Q: What does DFT-r2SCAN give for GaNiSm3S7 [P63, #173]?
A: The hole mass (in the ab plane) is 2.0 m_e and the hole mass (along c) is 4.2 m_e.

Q: What does DFT-r2SCAN give for Nb2Sr4O9 [P1, #1]?
A: The hole mass (at 2° from [110]) is 8.4 m_e and the hole mass (at 2° from [1−10]) is 18 m_e.

Task: estimate the DFT-r2SCAN result for Ag2TmTbO4 [P-3m1, #164].
Answer: hole mass (in the ab plane) 1.8 m_e and hole mass (along c) 6.6 m_e

Q: What does r²SCAN+rVV10 give for C16H9N3O2S2 [P21]?
A: The hole mass (along b) is 3.0 m_e, the hole mass (at 11° from a) is 3.2 m_e and the hole mass (at 11° from the normal to the ab plane) is 5.7 m_e.

Q: What does DFT-r2SCAN give for WHf3Ca3N8 [R-3m, #166]?
A: The hole mass (in the ab plane) is 0.40 m_e and the hole mass (along c) is 2.1 m_e.

Task: estimate the DFT-r2SCAN result for AgGeF5 [C2/c, #15].
Answer: hole mass (at 18° from the normal to the ab plane) 32 m_e and hole mass (at 18° from a) 47 m_e

Task: estimate the DFT-r2SCAN result for thortveitite-type Cu2As2O7.
Answer: hole mass (along b) 1.6 m_e, hole mass (at 8° from [101]) 1.9 m_e and hole mass (at 6° from [10−1]) 21 m_e

Task: estimate the DFT-r2SCAN result for CaCO3 [P21].
Answer: hole mass (at 6° from [10−1]) 2.2 m_e, hole mass (along b) 3.5 m_e and hole mass (at 21° from [101]) 23 m_e

Task: estimate the r²SCAN+rVV10 result for CeH2I3 [P-1, #2].
Answer: hole mass (along b) 26 m_e

Q: What does DFT-r2SCAN give for SnRh2K2O6 [C2/m, #12]?
A: The hole mass (at 3° from a) is 8.1 m_e and the hole mass (along b) is 9.0 m_e.

Task: estimate the DFT-r2SCAN result for NaLi2LaP2 [P-3m1].
Answer: hole mass (in the ab plane) 1.8 m_e and hole mass (along c) 0.26 m_e

Q: What does r²SCAN+U give for FeGaTeO6 [P-31c]?
A: The hole mass (in the ab plane) is 5.4 m_e and the hole mass (along c) is 2.0 m_e.

Q: What does r²SCAN+U give for NbCoLaBaO6 [P1, #1]?
A: The hole mass (at 14° from [10−1]) is 3.2 m_e, the hole mass (at 9° from [101]) is 4.1 m_e and the hole mass (at 15° from the normal to the ac plane) is 12 m_e.

Task: estimate the r²SCAN+rVV10 result for C13H22O [P-1, #2].
Answer: hole mass (at 6° from a) 23 m_e

Task: estimate the DFT-r2SCAN result for LuCaIO6 [P-31c, #163].
Answer: hole mass (in the ab plane) 5.2 m_e and hole mass (along c) 18 m_e

Task: estimate the DFT-r2SCAN result for Na3POSe3 [Cmc21].
Answer: hole mass (along b) 1.7 m_e, hole mass (along a) 3.0 m_e and hole mass (along c) 11 m_e